First-principles data

## selenious anhydride (P212121)
r2SCAN+rVV10 and r2SCAN results
largest longitudinal e: 0.46 C/m²
largest longitudinal d: 16.3 pC/N
largest shear d: 51.6 pC/N
size of hydrostatic d: 0.0 pC/N
largest longitudinal g: 158 mV m/N
largest thickness coupling k2: 4.2 %

## CoInTeO6 (P312)
r2SCAN+U results
largest longitudinal e: 0.17 C/m²
largest longitudinal d: 0.8 pC/N
largest shear d: 2.8 pC/N
size of hydrostatic d: 0.0 pC/N
largest longitudinal g: 8.4 mV m/N
largest thickness coupling k2: 0.1 %

## lunar caustic (R3c)
r2SCAN results
largest longitudinal e: 0.69 C/m²
largest longitudinal d: 24.7 pC/N
largest shear d: 35.6 pC/N
size of hydrostatic d: 22.7 pC/N
largest longitudinal g: 299 mV m/N
largest thickness coupling k2: 19.6 %

## magnesiotaaffeite-2N'2S (Mg3BeAl8O16)
r2SCAN results
largest longitudinal e: 0.02 C/m²
largest longitudinal d: 0.1 pC/N
largest shear d: 0.2 pC/N
size of hydrostatic d: 0.1 pC/N
largest longitudinal g: 1.5 mV m/N
largest thickness coupling k2: 0.0 %

## ordered Hg0.5Zn0.5S (Pmc21)
r2SCAN results
largest longitudinal e: 0.46 C/m²
largest longitudinal d: 7.2 pC/N
largest shear d: 14.2 pC/N
size of hydrostatic d: 1.7 pC/N
largest longitudinal g: 54.4 mV m/N
largest thickness coupling k2: 1.4 %

## C6H8BKN4 (Cmc21)
r2SCAN+rVV10 and r2SCAN results
largest longitudinal e: 0.10 C/m²
size of hydrostatic d: 4.3 pC/N
largest thickness coupling k2: 1.4 %
largest shear thickness coupling k2: 2.3 %
largest clamped film e31f: 0.05 C/m²
largest harvesting figure: 0.08 GPa

## Zn2Co3O8 (P63mc)
r2SCAN+U and HSE06 results
largest longitudinal e: 0.12 C/m²
largest longitudinal d: 0.4 pC/N
largest shear d: 0.9 pC/N
size of hydrostatic d: 0.8 pC/N
largest longitudinal g: 5.3 mV m/N
largest thickness coupling k2: 0.1 %

## AgAlSiSe4 (I-4)
r2SCAN+rVV10 and r2SCAN results
largest longitudinal e: 0.19 C/m²
largest longitudinal d: 3.4 pC/N
largest shear d: 6.7 pC/N
size of hydrostatic d: 0.0 pC/N
largest longitudinal g: 44.6 mV m/N
largest thickness coupling k2: 0.6 %

## TiFeIrAl (F-43m)
r2SCAN results
largest longitudinal e: 0.81 C/m²
largest longitudinal d: 2.7 pC/N
largest shear d: 4.7 pC/N
size of hydrostatic d: 0.0 pC/N
largest longitudinal g: 6.7 mV m/N
largest thickness coupling k2: 0.4 %

## La3CoO6 (Cmc21)
r2SCAN+U and HSE06 results
largest longitudinal e: 0.38 C/m²
largest longitudinal d: 2.0 pC/N
largest shear d: 2.8 pC/N
size of hydrostatic d: 3.4 pC/N
largest longitudinal g: 12.7 mV m/N
largest thickness coupling k2: 0.4 %

## SrSbAsO6 (P312)
r2SCAN results
largest longitudinal e: 0.23 C/m²
largest longitudinal d: 1.9 pC/N
largest shear d: 4.2 pC/N
size of hydrostatic d: 0.0 pC/N
largest longitudinal g: 20.4 mV m/N
largest thickness coupling k2: 0.2 %

## LaCoTeO6 (P312)
r2SCAN+U results
largest longitudinal e: 0.41 C/m²
largest longitudinal d: 4.3 pC/N
largest shear d: 10.2 pC/N
size of hydrostatic d: 0.0 pC/N
largest longitudinal g: 33.5 mV m/N
largest thickness coupling k2: 0.5 %

## B2SeS2 (I41md)
r2SCAN results
largest longitudinal e: 0.25 C/m²
largest longitudinal d: 1.9 pC/N
largest shear d: 1.8 pC/N
size of hydrostatic d: 1.6 pC/N
largest longitudinal g: 32.6 mV m/N
largest thickness coupling k2: 0.8 %

## MnFeTi2O6 (P1)
PBEsol+U results
largest longitudinal e: 0.33 C/m²
largest longitudinal d: 2.0 pC/N
largest shear d: 4.3 pC/N
size of hydrostatic d: 0.7 pC/N
largest longitudinal g: 9.6 mV m/N
largest thickness coupling k2: 0.2 %

## BaAgAuGeS4 (C2)
r2SCAN+rVV10 and r2SCAN results
largest longitudinal e: 0.21 C/m²
largest longitudinal d: 11.3 pC/N
largest shear d: 26.2 pC/N
size of hydrostatic d: 0.3 pC/N
largest longitudinal g: 98.5 mV m/N
largest thickness coupling k2: 0.8 %